Simulation summary

- NbCr4C5 (R-3m): DFT (PBEsol) volume of the conventional unit cell (hexagonal axes) 266.3 Å³, number of atoms in the cell 30
- Sr4Nb2O9 (P-3m1): MACE-MPA-0 (machine-learned potential) volume of the conventional unit cell 240.1 Å³, number of formula units Z 1, volume per atom 16.00 Å³
- GeSiO4 (Fmmm): MACE-MPA-0 (machine-learned potential) volume of the conventional unit cell 947.4 Å³, number of formula units Z 8
- Ti5CoSi2 (P-4m2): DFT (r2SCAN) volume of the conventional unit cell (Z = 1) 114.4 Å³, volume per atom 14.30 Å³
- AgSiP (R3m): hybrid DFT (HSE06) volume of the conventional unit cell (hexagonal axes, Z = 3) 187.7 Å³
- La8As4PSe3 (R-3m): r²SCAN+rVV10 volume of the conventional unit cell (hexagonal axes) 1376 Å³, number of atoms in the cell 48
- Cs2PbSn (Pmmn): DFT (r2SCAN) volume of the conventional unit cell 805.3 Å³, number of atoms in the cell 16
- IrPtSi2 (Pmc2_1): AM05 volume of the conventional unit cell 115.1 Å³, number of formula units Z 2
- ZrNbWN3 (P-3m1): DFT (PBEsol) volume of the conventional unit cell (12 atoms) 128.0 Å³
- ScRhAu2 (P4/mmm): DFT-LDA volume of the conventional unit cell (4 atoms) 63.19 Å³
- CO2-III (Cmce): r²SCAN+D3(BJ) (remark: doubtful: two programs disagree under rVV10) volume of the conventional unit cell 167.2 Å³, number of formula units Z 4, volume per atom 13.94 Å³
- TiPdSi2 (Pmc21): PET-OMAD-S (machine-learned potential) volume of the conventional unit cell 115.7 Å³, number of atoms in the cell 8
- Zr2S3 (C2/m): DFT (r2SCAN) volume of the conventional unit cell 410.4 Å³, number of atoms in the cell 20
- La2LuScO6 (Pm): DFT (PBEsol) volume of the conventional unit cell 159.7 Å³, number of formula units Z 1
- InGa7Si8O28 (P1): DFT (r2SCAN) volume of the conventional unit cell 487.5 Å³, number of formula units Z 1
- zinc-blende GaP: DFT-LDA volume of the conventional unit cell 157.7 Å³, number of formula units Z 4
- Ge2ZrTiO6 (R3m): DFT (PBE) volume of the conventional unit cell (hexagonal axes) 408.5 Å³, number of atoms in the cell 30, volume per atom 13.62 Å³
- SrCoPdO6 (P-31m): DFT (PBEsol) volume of the conventional unit cell (Z = 2) 231.6 Å³, volume per atom 12.86 Å³
- TiTa2Nb2Ru5 (P4/mmm): PET-MAD-S 1.6 (machine-learned potential) volume of the conventional unit cell (10 atoms) 156.1 Å³
- TaAs (Fm-3m): WC volume of the conventional unit cell 142.7 Å³, number of atoms in the cell 8
- CsZnInTe3 (C2/c): r²SCAN+rVV10 volume of the conventional unit cell (Z = 16) 3614 Å³
- K2PuF7 (C2/c): DFT (r2SCAN) volume of the conventional unit cell (40 atoms) 595.6 Å³
- Pr3CoGa8Sn2 (Pmmm): DFT (PBE) volume of the conventional unit cell (Z = 1) 302.8 Å³
- Au2In (Cmc21): PET-OMAD-S (machine-learned potential) volume of the conventional unit cell 228.7 Å³, number of atoms in the cell 12